DFT results

DFT (r2SCAN) run on Li2CaNpS4 [I-4m2] finished: magnetization M = 0.00 μ_B/atom
DFT (r2SCAN) run on Na5Cd3F12 [P-62m] finished: magnetization M = 0.05 μ_B/atom
r2SCAN+U run on PbZnCoF6 [P-31c] finished: magnetization M = 0.33 μ_B/atom
DFT (r2SCAN) run on Ni7Ga [Fm-3m] finished: magnetization M = 0.51 μ_B/atom
DFT (r2SCAN) run on Mn3NiPd4 [Fmmm] finished: magnetization M = 0.00 μ_B/atom
TM run on FePtMn2Ni4 [Amm2] finished: magnetization M = 1.59 μ_B/atom
DFT (r2SCAN) run on Li2MnVSe4 [P2/m] finished: magnetization M = 0.75 μ_B/atom
DFT (r2SCAN) run on Cs2IrClBr5(100) [I4mm], 14.7-Å-thick slab finished: magnetization M = 0.11 μ_B/atom
rMS-RPBEl run on Ta2Mn3Al [P4/mmm], (110) in-plane biaxial strain of -3.6% finished: magnetization M = 0.27 μ_B/atom
DFT (r2SCAN) run on WReCoB2 [Imm2] finished: magnetization M = 0.00 μ_B/atom
HSE06+D3 run on β-Mo2N finished: magnetization M = 0.00 μ_B/atom
DFT (PBEsol) run on Zr2Cu3Si [R-3m], cell parameters taken from Zr2Rh3Si finished: magnetization M = 0.31 μ_B/atom